Calculated properties

- BaIrPdIn2 (space group P4/nmm), neutral In vacancy defect (4-fold site), supercell size: 30 atoms, reference: pure elements: r2SCAN formation energy E_f 2.53 eV
- Mg2Pb2Se3Te (space group P1), neutral Mg-on-Pb antisite defect (next to 5 Se and 1 Te), supercell size: 32 atoms, reference: pure elements: BLYP+D3 (remark: doubtful: it includes the strain energy of another functional's geometry) formation energy E_f -1.51 eV
- Nb4AuSiC2 (space group P-6m2), neutral Si-on-C antisite defect, supercell size: 32 atoms, reference: pure elements: PET-MAD-S 1.6 (machine-learned potential) formation energy E_f 2.72 eV
- Bi2Al4O9 (space group Pbam), neutral Bi vacancy, Bi-rich: r2SCAN formation energy E_f 7.23 eV
- Sn7SiGe8 (space group P1), neutral Si-on-Sn antisite (site 1 of 7), 32-atom cell, from the pure elements: AM05 (remark: doubtful: it includes the strain energy of another functional's geometry) formation energy E_f 0.34 eV
- Pb3CdSn2S6 (space group P-1), neutral S vacancy defect (next to 4 Pb and 2 Sn), supercell size: 36 atoms, reference: pure elements: r2SCAN (remark: doubtful: it includes the strain energy of another functional's geometry) formation energy E_f 1.96 eV
- Ca3Mg3In8 (space group C2/m), neutral Mg vacancy defect (next to 6 In and 2 Mg), supercell size: 28 atoms, reference: pure elements: HSE06 (remark: doubtful: it includes the strain energy of another functional's geometry) formation energy E_f 0.43 eV
- hexagonal La2O2S (space group P-3m1), neutral O vacancy defect, in the oxygen-rich limit: r2SCAN formation energy E_f 6.65 eV
- BaSiN2 (space group Cmce), neutral Si vacancy defect, in the silicon-rich limit: r2SCAN formation energy E_f 8.85 eV
- AgGa2Se4 (space group P-42m), neutral Se vacancy defect, supercell size: 28 atoms, reference: pure elements: r2SCAN formation energy E_f 1.17 eV
- YO (space group R-3m), neutral Y vacancy defect (14-fold site), 28-atom cell, Y-rich growth conditions: r2SCAN formation energy E_f 2.89 eV
- TiAgAl2 (space group I-4m2), neutral Ti vacancy defect, supercell size: 36 atoms, reference: pure elements: PET-MAD-S 1.6 (machine-learned potential) formation energy E_f 1.42 eV